Calculated properties

Task: estimate the HSE06 result for Ba5OS4 in R-3m.
Answer: unit-cell volume (hexagonal axes, Z = 3) 906.3 Å³

Task: estimate the r²SCAN result for K2TaSBr5 in I4mm.
Answer: volume of the conventional unit cell 565.2 Å³, number of formula units Z 2 and volume per atom 31.40 Å³

Q: What does PET-OMAD-S+D3(BJ) (machine-learned potential) give for monoclinic ordered Hf0.5Zr0.5Br2Cl2 in P2?
A: The cell volume V is 276.7 Å³ and the number of atoms in the cell is 10.

Task: estimate the SCAN result for tetragonal CaZrO2Se in P4/mmm.
Answer: volume of the unit cell (Z = 1) 92.02 Å³

Task: estimate the HSE06 result for cubic Rb2HgTe in Fm-3m.
Answer: unit cell volume 660.0 Å³, number of atoms in the cell 16 and volume per atom 41.25 Å³

Q: What does r²SCAN give for tetragonal CaRh2Zn2 in P4/mbm?
A: The unit-cell volume (Z = 2) is 158.6 Å³.

Q: What does r2SCAN+rVV10 give for rhombohedral ZnGeF6 in R-3?
A: The volume of the unit cell (hexagonal axes, Z = 3) is 272.4 Å³ and the volume per atom is 11.35 Å³.

Task: estimate the HSE06 result for Ta3Ga in Pm-3n.
Answer: volume of the unit cell (Z = 2) 137.7 Å³

Task: estimate the r²SCAN result for monoclinic Y2Pd3Ga9 in C2/c.
Answer: unit cell volume (56 atoms) 958.2 Å³

Q: What does MACE-MPA-0+D3(BJ) (machine-learned potential) give for monoclinic MgCdCl4 in C2/m?
A: The volume of the conventional unit cell is 277.9 Å³, the number of formula units Z is 2 and the volume per atom is 23.16 Å³.

Task: estimate the PET-MAD-S 1.6 (machine-learned potential) result for orthorhombic TiMo3N2 in Imm2.
Answer: volume of the conventional unit cell 142.7 Å³ and number of formula units Z 2

Task: estimate the PET-OMat-S (machine-learned potential) result for hexagonal NbAl in P-6m2.
Answer: volume of the conventional unit cell (Z = 1) 34.93 Å³

Task: estimate the r2SCAN+rVV10 result for CsHf4Nb4Si8Sb4Te4 in Cmmm.
Answer: unit cell volume 1118 Å³ and number of formula units Z 2

Q: What does r2SCAN+rVV10 give for CrI2 in R-3?
A: The cell volume (hexagonal axes) is 861.6 Å³, the number of formula units Z is 9 and the volume per atom is 31.91 Å³.

Q: What does PET-OMAD-S (machine-learned potential) give for GaAlN2 in Cm?
A: The volume of the conventional unit cell is 262.2 Å³ and the number of formula units Z is 6.

Task: estimate the PBEsol result for trigonal Sc2AuGa3 in P3m1.
Answer: unit cell volume (Z = 1) 107.9 Å³